Computed values

Sn2ZnAgCa (space group I-4m2) by r2SCAN -> hull distance 48 meV/atom, cohesive energy per atom 2.90 eV atom⁻¹, electronic density of states at the Fermi level N(EF) 0.20 per eV per atom, bare electronic specific heat coefficient γ 2.40 mJ/(mol K²), D_calc 6.23 g cm⁻³, formation energy E_f calculated with spin–orbit coupling (SOC) -0.309 eV atom⁻¹
GaRuCoTa (space group F-43m) by r2SCAN -> hull distance 76 meV/atom, cohesive energy per atom 5.89 eV atom⁻¹, electronic density of states at the Fermi level N(EF) 0.32 per eV per atom, bare electronic specific heat coefficient γ 3.00 mJ/(mol K²), D_calc 12.26 g cm⁻³, formation energy E_f calculated with spin–orbit coupling (SOC) -0.438 eV atom⁻¹
Ag2Mg3Ca (space group P6/mmm) by r2SCAN -> hull distance 34 meV/atom, cohesive energy per atom 2.34 eV atom⁻¹, electronic density of states at the Fermi level N(EF) 0.41 per eV per atom, bare electronic specific heat coefficient γ 5.76 mJ/(mol K²), D_calc 3.98 g cm⁻³
In3La5Sr (space group P-62m) by r2SCAN -> hull distance 1 meV/atom, cohesive energy per atom 3.68 eV atom⁻¹, electronic density of states at the Fermi level N(EF) 0.43 per eV per atom, bare electronic specific heat coefficient γ 9.00 mJ/(mol K²), D_calc 6.17 g cm⁻³